Computed values

DFT (PBEsol) run on Co4 Cu1 Ni1 (P3m1, #156) finished: unit cell volume = 63.29 Å³, number of atoms in the cell = 6
r2SCAN meta-GGA run on Y6Au5Sn (Cmmm) finished: unit cell volume (24 atoms) = 568.6 Å³
r2SCAN+D4 run on Al1 As2 Ga3 P2 (Cm, #8) finished: unit cell volume (16 atoms) = 340.5 Å³, volume per atom = 21.28 Å³
SCAN run on Al1 Li1 Se4 Ti1 (I-4, #82) finished: unit cell volume = 362.9 Å³, number of atoms in the cell = 14
r2SCAN meta-GGA run on Co1 Si1 Zn1 (P21/m, #11) finished: unit cell volume (Z = 2) = 80.69 Å³, volume per atom = 13.45 Å³
DFT (PBEsol) run on Bi1 F1 S1 (P63mc, #186) finished: unit cell volume (6 atoms) = 127.3 Å³
MACE-MPA-0 (machine-learned potential) run on LaPt2GeSi (P4/nmm) finished: unit cell volume (Z = 2) = 191.8 Å³
HSE06 hybrid DFT run on Hg2 P4 Si1 Sn1 (I-4, #82) finished: unit cell volume = 370.2 Å³, number of atoms in the cell = 16
r2SCAN meta-GGA run on NbMoS3 (P6322) finished: unit cell volume = 347.8 Å³, number of atoms in the cell = 20
r2SCAN meta-GGA run on Al1 Ga3 N2 Sb2 (R3m, #160) finished: unit cell volume (hexagonal axes, 24 atoms) = 460.7 Å³, volume per atom = 19.19 Å³
SevenNet-l3i5 (machine-learned potential) run on Al2 Ba1 O8 Sn2 (P-3, #147) finished: unit cell volume (13 atoms) = 234.4 Å³, volume per atom = 18.03 Å³
PET-MAD-S 1.6 (machine-learned potential) run on As1 Li1 Rh1 Sc1 (F-43m, #216) finished: unit cell volume = 237.7 Å³, number of formula units Z = 4
SevenNet-0 (machine-learned potential) run on ε-Au3In (remark: doubtful: it relaxed to a cell whose proportions differ from the given one's by over 8%) finished: unit cell volume (8 atoms) = 153.0 Å³
r2SCAN meta-GGA run on Ir1 O12 Tl6 (R-3, #148) finished: unit cell volume (hexagonal axes) = 773.5 Å³, number of atoms in the cell = 57
DFT (PBE) run on Cd3 Mg3 O8 Zn2 (Pmm2, #25) finished: unit cell volume = 181.6 Å³, number of atoms in the cell = 16
r2SCAN meta-GGA run on B1 Ga1 Zr2 (R-3m, #166) finished: unit cell volume (hexagonal axes) = 212.5 Å³, number of atoms in the cell = 12
N12 run on Al1 Au1 Zr1 (F-43m, #216) finished: unit cell volume = 243.1 Å³, number of formula units Z = 4, volume per atom = 20.26 Å³
DFT (PBEsol) run on hcp lanthanum finished: unit cell volume (2 atoms) = 68.98 Å³
HSE06 hybrid DFT run on Ag2 Ba1 Sn2 (I4/mmm, #139) finished: unit cell volume (Z = 2) = 272.1 Å³, volume per atom = 27.21 Å³
SevenNet-0 (machine-learned potential) run on CoCuGa3 (P3m1) finished: unit cell volume = 72.34 Å³, number of formula units Z = 1
DFT (PBEsol) run on Ni2 Rh1 W1 (P4/mmm, #123) finished: unit cell volume (Z = 1) = 49.67 Å³
r2SCAN meta-GGA run on Ag1 Mg2 Pd9 (P4/mmm, #123) finished: unit cell volume (12 atoms) = 183.0 Å³, volume per atom = 15.25 Å³
r2SCAN meta-GGA run on Ni3 Pt1 (P63/mmc, #194) finished: unit cell volume (8 atoms) = 95.65 Å³
DFT (PBEsol) run on Cs2 H5 Na3 (C2/m, #12) finished: unit cell volume = 397.6 Å³, number of formula units Z = 2, volume per atom = 19.88 Å³